DFT results

Calculations on Ag$_{2}$CuCdBr$_{6}$ in #1 with r2SCAN+rVV10 shifted to the HSE06 gap yield a calculated optical absorption onset relative to E$_{g}$ of 0.12 eV, an optical absorption edge at 10 μm⁻¹ (direct transitions only) of 1.32 eV, an α$_{dir}$(589 nm) of 18 per μm and an ideal solar cell efficiency for a 0.5 μm thick absorber with direct absorption only of 29.1 %.
Calculations on thallium(I) hexafluoroantimonate in #148 with HSE06 yield a Debye temperature Θ$_{D}$ from the average sound velocity of 126.9 K.
Calculations on Cu$_{6}$OF$_{11}$ in #1 with r2SCAN shifted to the HSE06 gap yield a calculated optical absorption onset relative to E$_{g}$ of 0.22 eV, an optical absorption edge at 10 μm⁻¹ (direct transitions only) of 2.29 eV, an α$_{dir}$(589 nm) of 0.00 per μm and an ideal solar cell efficiency for a 0.5 μm thick absorber with direct absorption only of 16.7 %.
Calculations on Ba2BiSbO6 in R-3 (+1% biaxial strain in the (0001) plane) with PBEsol yield a lowest zone-center optical phonon frequency (negative if imaginary) of 50.34 1/cm, a mean clamped-ion dielectric constant of 5.548, a long-wavelength index of refraction (isotropic average) of 2.355 and a birefringence (n$_{e}$ − n$_{o}$) of -0.074.
With PBEsol, we obtain for Na$_{2}$PtS$_{2}$ in #71 (+0.8% uniaxial strain along [010]) (remark: doubtful) an effective mass of electrons of 0.40 mₑ.
With r2SCAN shifted to the HSE06 gap, we obtain for Ba$_{2}$PN$_{3}$ in #2 a long-wavelength index of refraction of 2.22, an electronic contribution to the dielectric constant of 4.92, a n at 589 nm of 2.32, a long-wavelength birefringence of 0.178, a double refraction for 589 nm light of 0.234 and a V$_{d}$ of 15.
Calculations on NiCoTeO$_{6}$ in #102 with r2SCAN+U yield a magnitude of C$_{Q}$(Co) of 132 MHz, a maximum cobalt nuclear quadrupole resonance (NQR) frequency of 28.1 MHz, a principal EFG component V$_{zz}$ at the Te site of 2.51 ×10²¹ V/m² and a Te quadrupolar asymmetry parameter η$_{Q}$ of 0.02.
Calculations on a freestanding sheet of CrPS$_{3}$Te in #12 (2 layers) with rVV10 yield a cleavage energy E$_{cl}$ of 0.36 J/m².